Calculated properties

Within HSE, non-crystalline 75.8SiO₂–19.3Al₂O₃–5Sc₂O₃ (mol%) (remark: a learned potential made the glass) is found to have a computed gap with tail states of 5.327 eV.